Simulation summary

Sr$_2$Ag$_2$NpS$_5$ in C2/m was studied in HSE06, where its calculated band gap equals 1.80 eV.
HgCr2O4 in Fd-3m was studied in r²SCAN+U, where its electrons per atom (filled shells, Hg 5d) equals 9.9, its band centre from the valence band top (filled shells, Hg 5d) equals -5.61 eV, its electrons per atom (filled shells, Cr 3d) equals 4.1, its band centre from the valence band top (filled shells, Cr 3d) equals -2.18 eV, its electrons per atom (filled shells, O 2p) equals 5.1 and its band centre from the valence band top (filled shells, O 2p) equals -3.63 eV.
Within r²SCAN+rVV10, Hg(ClO$_3$)(OH) in Pbcm is found to have an energy above hull of 131 meV/atom, a cohesive energy of 2.63 eV/atom, a density of 5.33 g/cm³ and a formation energy with spin-orbit coupling of -0.374 eV/atom.
Na$_2$CuAs in Cmcm was studied in r2SCAN, where its mean phonon frequency (Na) equals 148 cm-1, its mean phonon frequency (Cu) equals 136 cm-1 and its mean phonon frequency (As) equals 146 cm-1.
ScCoGa$_2$ in Cmcm was studied in r2SCAN, where its states at the Fermi level equals 0.72 per eV per atom.
Within r2SCAN, RbIn(SeO$_3$)$_2$ in Pnma (temperature: 300 K) is found to have a median speed (heat carriers along the worst direction) of 1.3 km/s and a median lifetime (heat carriers along the worst direction) of 8.1 ps.
CdSb$_2$S$_3$Br$_2$ in C2/m was studied in r²SCAN+rVV10, where its field gradient Vzz (Cd) equals -4.01 ×10²¹ V/m² and its field gradient's asymmetry (Cd) equals 0.02.
Within r2SCAN, Fr$_2$LiGa$_3$F$_{12}$ in R-3m is found to have a distance to the next valence band of 0.00 eV.
Within r2SCAN, La$_3$Mn$_2$N$_6$ in I4/mmm is found to have a net magnetic moment of 0.00 μB per atom.
Within r2SCAN, InGa$_2$ in I4/mmm is found to have an electrons per atom (filled shells, In 5s) of 1.2, a band centre from the Fermi level (filled shells, In 5s) of -4.57 eV, an electrons per atom (filled shells, In 5p) of 1.7, a band centre from the Fermi level (filled shells, In 5p) of -4.12 eV, an electrons per atom (filled shells, Ga 4s) of 1.3 and a band centre from the Fermi level (filled shells, Ga 4s) of -5.09 eV.
Y$_5$InSe$_4$ in I4/m was studied in HSE06, where its calculated band gap with spin-orbit coupling equals 0.00 eV.
Within r²SCAN with hybrid band edges, the interface between amorphous Lu$_{0.5}$Zr$_{0.5}$O$_{1.5}$N$_{0.17}$ and Ge (remark: a learned potential made the glass; this method failed its lab check) is found to have an electron barrier of 2.178 eV and a hole barrier of 2.026 eV.
Within r2SCAN, CaLaPdZn in F-43m is found to have a volume of 24.2 Å³ per atom.
Within r²SCAN+U+rVV10 shifted to the HSE06 gap, RbSrCo2Br8 in P-1 is found to have a calculated onset above band gap of 0.01 eV, an onset of direct absorption at 10 per μm of 1.34 eV, a direct absorption at 589 nm of 5.9 per μm and an efficiency of an ideal solar cell 0.5 μm thick by direct absorption of 30.3 %.
Within r2SCAN, ilmenite-type LiAsO3 in R-3 is found to have a mean Bader basin volume (Li) of 3.1 Å³, a mean Bader basin volume (As) of 5.9 Å³ and a mean Bader basin volume (O) of 12.8 Å³.
Cu$_3$Ti$_3$NbO$_{12}$ in R-3 was studied in r2SCAN, where its largest spin moment within a sphere equals 0.63 μB.
Within PBEsol, Ga$_3$AlN$_3$As in R3m is found to have a lowest optical phonon at the zone centre (negative if imaginary) of 130.5 cm⁻¹.
Within r²SCAN+rVV10, a hexagonal SrCuAs (0001)/trigonal Se (10-10) stack is found to have a work of separation of 1.44 J/m², a shortest distance across of 2.42 Å and an interface dipole of -3.48 eV.
Sr2AgCl6 in P21/c was studied in r²SCAN+rVV10, where its nearest neighbours (Ag–Cl) equals 2.44 Å and its nearest neighbours (Sr–Cl) equals 2.93 Å.
GaAlS$_2$Se in Cm ((100) biaxial strain, ε$_∥$ = +1%, ε$_⊥$ = 0) was studied in rVV10, where its lowest optical phonon at the zone centre (negative if imaginary) equals 87.59 cm⁻¹.
Within r²SCAN with spin–orbit coupling, conduction-band electrons in Ca$_2$GeS$_3$ in Immm is found to have a highest power factor over relaxation time (300 K) of 25 ×10¹⁰ W/(m K² s), a highest power factor over relaxation time (600 K) of 60 ×10¹⁰ W/(m K² s) and a highest power factor over relaxation time (900 K) of 100 ×10¹⁰ W/(m K² s).
Within r²SCAN+rVV10 with HSE06 band edges, P42/mnm MgF2(110) on C2/c SrGeO3(10-1) is found to have a valence offset (film less substrate) of -2.65 eV and a conduction offset (film less substrate) of 1.71 eV.
SrPtP in P-6m2 was studied in rMS-RPBEl, where its calculated band gap equals 0.00 eV.
C40H16Br2N8O2 in C2 was studied in r²SCAN+rVV10, where its mean electron effective mass equals 3.60 electron masses.
Within r²SCAN with HSE06 band edges, N vacancy in Ca(N3)2 in Fddd (site 16g at 0.12 0.12 0.5, in equilibrium with the phases into which the crystal would decompose) is found to have a formation energy with Fermi level in mid gap of -0.48 eV.
Sr$_2$Mg$_5$Zn$_4$ in C2/m was studied in r2SCAN, where its interband ε2 (0.5 eV) equals 92, its interband ε2 (0.75 eV) equals 50, its interband ε2 (1 eV) equals 32, its interband ε2 (1.25 eV) equals 24, its interband ε2 (1.5 eV) equals 21 and its interband ε2 (2 eV) equals 14.
Within r2SCAN, LaScGa$_2$Al$_2$ in P-3m1 is found to have a field gradient Vzz (La) of -4.82 ×10²¹ V/m², a field gradient's asymmetry (La) of 0.00, a quadrupole coupling size (La) of 24.0 MHz, a highest NQR line (La) of 5.15 MHz, a field gradient Vzz (Sc) of -1.56 ×10²¹ V/m² and a field gradient's asymmetry (Sc) of 0.00.
Ca on Ga's site next to Cd on Ga's site in wurtzite GaN in P63mc was studied in HSE06, where its net spin moment (charge -1) equals 1 μB and its net spin moment (charge -2) equals 0 μB.
Conduction-band electrons in AgCuGa$_2$O$_4$ in P-6m2 was studied in r²SCAN with spin–orbit coupling (remark: The undoped crystal's own electrons and holes change the coefficient by 10 μV/K or more up to 10¹⁸ per cm³ at 600 K and up to 10¹⁹ at 900 K, and the second set's often at heavier doping and lower temperature too. Those values hang on the gap, and on giving electrons and holes the same relaxation time. r2SCAN usually makes a gap too narrow. HSE06 gives these bands a gap of 1.64 eV), where its Seebeck coefficient at 900 K (doping 1e+18 per cm³) equals -210 μV/K, its Seebeck coefficient at 900 K (doping 1e+19 per cm³) equals -266 μV/K and its Seebeck coefficient at 900 K (doping 1e+20 per cm³) equals -161 μV/K.
LiY$_2$AgS$_4$ in P2/m was studied in r2SCAN, where its calculated band gap equals 2.02 eV.
Within r²SCAN's bands fitted to HSE06's (with spin-orbit coupling), InAlSb$_2$ in I-42d (temperature: 600, bands: hse06, carriers: holes, doping: 19) is found to have a band gap of the bands used, in HSE06 with spin-orbit coupling of 1.37 eV.
HgBeS2 in I-42d was studied in r2SCAN, where its hole mass (in the ab plane) equals 0.99 m_e and its hole mass (along c) equals 0.75 m_e.